Computed values

r²SCAN run on HfTi₅In₆ in Immm, orthorhombic finished: E above hull = 1 meV atom⁻¹, atomisation energy per atom = 3.94 eV/atom, DOS at EF = 0.43 per eV per atom, band-structure Sommerfeld coefficient γ_band = 12.1 mJ/(mol K²), theoretical density = 7.80 g cm⁻³, SOC-corrected formation energy = -0.266 eV/atom
r²SCAN run on Ba28In11 in Imm2 finished: E above hull = 0.0 meV atom⁻¹, atomisation energy per atom = 2.53 eV/atom, DOS at EF = 0.51 per eV per atom, band-structure Sommerfeld coefficient γ_band = 47.2 mJ/(mol K²), theoretical density = 4.60 g cm⁻³